Simulation summary

At the rVV10 level, C6N6S3 (P21) shows a mean distance from the S site to its first shell of neighbours of 1.672 Å.